[DD-RSH-CAM with spin-orbit coupling] CdZnSi2As4 (I-4): calculated excess of the least direct gap over the band gap by DD-RSH-CAM = 0.00 eV